{"formula": "Cu3Sb2Sr", "sg": "C2/m, monoclinic", "xc": "r2SCAN", "Vzz(Sr) [×10²¹ V/m²]": -0.53, "EFG asymmetry (Sr)": 0.83, "unsigned quadrupole coupling constant (QCC) of Sr [MHz]": 3.94, "highest pure quadrupole resonance frequency of strontium [MHz]": 0.618}
{"formula": "Cl3FPu2", "sg": "C2/m, monoclinic", "xc": "r2SCAN+rVV10", "μ0M [T]": 0.95}